Q: What does HSE give for Zn2GaO2N in Cmc21?
A: The total magnetic moment per formula unit is 0.00 μB.

Q: What does r²SCAN give for the sodium palladium hydride NaPd3H2 in P4/mmm, no. 123?
A: The total magnetic moment per formula unit is 0.00 μB.

Task: estimate the r²SCAN+U result for the cadmium protactinium oxide CdPa2O6 in Immm, no. 71.
Answer: total magnetic moment per formula unit 0.00 μB

Q: What does r²SCAN give for Ag2HgGeTeSe3 in P1?
A: The total magnetic moment per formula unit is 0.00 μB.

Q: What does r²SCAN give for intermetallic IrCu48Sn15 in Fmm2, no. 42?
A: The total magnetic moment per formula unit is 0.00 μB.

Q: What does r²SCAN+rVV10 give for RhSCl in P63mc, no. 186?
A: The total magnetic moment per formula unit is 0.00 μB.

Task: estimate the r²SCAN result for LaAl3 (lanthanum trialuminide) in Cmcm, no. 63.
Answer: total magnetic moment per formula unit 0.00 μB

Task: estimate the HSE result for CuTa(BO3)2 in P-1.
Answer: total magnetic moment per formula unit 0.00 μB

Task: estimate the r²SCAN result for BaZnGe in P4/nmm.
Answer: total magnetic moment per formula unit 0.00 μB

Task: estimate the r²SCAN result for the titanium platinum phosphide TiPtP in Pnma, no. 62.
Answer: total magnetic moment per formula unit 0.00 μB

Task: estimate the LDA (VWN) result for Fe4Co in I4/mmm.
Answer: total magnetic moment per formula unit 11.56 μB

Task: estimate the r²SCAN result for intermetallic Mo2IrCo2Pt3 in Pmm2, no. 25 (remark: another spin order may be lower).
Answer: total magnetic moment per formula unit 4.74 μB

Q: What does r²SCAN give for the manganese iron germanide MnFe4Ge3 in Pm, no. 6?
A: The total magnetic moment per formula unit is 0.00 μB.

Task: estimate the r²SCAN+rVV10 result for Be3Ge2SiAs6 in Pna21, no. 33.
Answer: total magnetic moment per formula unit 0.00 μB

Task: estimate the HISS result for intermetallic IrNi3Cu4 in Cmm2, no. 35 (remark: another spin order may be lower).
Answer: total magnetic moment per formula unit 3.03 μB

Q: What does r²SCAN give for the cadmium manganese telluride CdMnTe2 in Cmmm, no. 65?
A: The total magnetic moment per formula unit is 0.00 μB.